DFT results

formula; symmetry; method; formation energy per atom [eV atom⁻¹]
monoclinic Na3Pr2TbTe6 (sodium praseodymium terbium telluride); C2/m; r2SCAN+rVV10; -1.57